First-principles data

K3CaHAs2O8 (C2/m) by r2SCAN meta-GGA → C46 -5.4 GPa
SrZnPF (P4/nmm) by HSE06 + spin-orbit coupling → intrinsic thermopower at 900 K with a scattering rate proportional to the density of states -877 μV/K
1L HfS2 contacted by CoSi2(110) by r2SCAN+rVV10 → unrelaxed separation energy per unit area 0.537 J/m², interlayer distance 2.79 Å, work function Φ of the contact 5.05 eV, E_vac(with sheet) − E_vac(without sheet) 0.116 eV
Ca2Rh3P3 (calcium rhodium phosphide) (Pmmn) by r2SCAN meta-GGA (remark: metallic, and in good metals electrons carry most of the heat) → bulk/shear modulus ratio 1.93, longitudinal elastic wave velocity (vl) 6.17 km/s, transverse elastic wave velocity vt 3.42 km/s, vm 3.80 km/s, characteristic Debye temperature Θ 443 K, glass limit of κ_lat 1.1 W m-1 K-1
Co-Ni-Pt compound CoNi2Pt6 (Fmmm) by r2SCAN meta-GGA → density of states at the Fermi level with spin-orbit coupling 0.81 per eV per atom, atomisation energy per atom including spin-orbit effects 5.08 eV/atom
VMo5 (Cmmm) by r2SCAN meta-GGA → bandwidth of hyperbolic dispersion 0.00 eV, absorptive part ε2 of the interband dielectric function averaged from 800 to 2500 nm 31
Na4AgCl5 (sodium silver chloride) (R-3m) by DFT (PBEsol) → hole effective mass (harmonic mean over directions) 1.947 mₑ, GH 13.39 GPa, Hill-averaged Young's modulus 35.00 GPa, elastic stiffness constant C11 47.92 GPa, elastic stiffness constant C12 20.51 GPa
Zn3MoN4 (zinc molybdenum nitride) (I-42m) by HISS → elastic stiffness constant C33 229.8 GPa, elastic stiffness constant C44 98.10 GPa, Poisson's ratio (Voigt–Reuss–Hill average) 0.309, polycrystalline longitudinal sound velocity 6.668 km/s, transverse wave speed cT in a polycrystalline solid 3.505 km/s, θD from the mean sound velocity 510.3 K
Li2In2AlGe2As (Cmc2_1) by r2SCAN with the gap of HSE06, with independent particles → extinction coefficient k of the film at 365 nm 3.00, index of refraction of the film at 365 nm 3.75
NbS2Cl2 (C2/m) by r2SCAN-L → ΔHf -1.20 eV/atom
Ba2LaSbO6 (R-3), Zr on La's site, in the growth that favours it most by r2SCAN with HSE06 band edges (remark: further charges may be stable) → formation energy ΔEf with the Fermi level at the center of the bandgap 0.23 eV
Ca4Co8Ga11Ge (Imm2) by r2SCAN meta-GGA → electronic DOS in a window of about ±0.4 eV centered on the Fermi energy 0.614 states/eV per atom
TaMoReSe6 (tantalum molybdenum rhenium selenide) (Cm) by DFT-LDA → hole effective mass (harmonic mean over directions) 1.207 mₑ
C12H14N2O (P2_1) by r2SCAN+rVV10 → theoretical smallest valence-to-conduction band separation at the same k-point 4.41 eV
SnPb2CGe2 (I-4m2) by SevenNet-0 (machine-learned potential) (remark: doubtful: it relaxed to a cell whose proportions differ from the given one's by over 8%) → minimum optical phonon frequency ω_min at the Γ point (imaginary modes negative) 38.53 cm-1
Ba2Zn2SiIn (P-6m2) by DFT-LDA → V/N 27.5 Å3/atom
a-Al2O3, nitrogen interstitial defect by HSE06 hybrid DFT (remark: this method missed its lab check; a learned potential made the glass; only 3 of 6 sites gave a value) → standard deviation of the site distribution of vertical levels for the -2 to -1 transition, referenced to the valence band top 0.51 eV
baddeleyite-type HfO2, substitutional magnesium on the hafnium site complexed with substitutional carbon on the oxygen site by HSE06 hybrid DFT (remark: shallow levels aren't counted) → minimum stable defect charge q -4 e
Cu4Ge2SeSTe4 (Cm) by OFR2 → electronic DOS in a window of about ±0.4 eV centered on the Fermi energy 0.312 states/eV per atom
Sr2CuF8 (strontium copper fluoride) (C2/m) by r2SCAN meta-GGA (remark: has imaginary modes; without LO-TO splitting) → highest optical phonon frequency at Γ 661 cm-1
FrIBr2 (R-3m) by r2SCAN+rVV10 → B0 14 GPa
GaAl2P3 (Cc) by r2SCAN meta-GGA → EFG tensor eigenvalue Vzz for Ga -0.191 ×10²¹ V/m², asymmetry parameter of the electric field gradient at Ga 0.88, magnitude of CQ(Ga) 0.790 MHz, maximum gallium nuclear quadrupole resonance (NQR) frequency 0.443 MHz
(111) AuCu3-type YbSn3 surface, YbSn3 termination above YbSn3 by r2SCAN meta-GGA → E_surf 0.53 J/m²
RbPbCl3 (I4/mcm) by HSE06 hybrid DFT → theoretical minimum direct band gap 3.164 eV, total energy with respect to the R-3c structure 1.09 meV/atom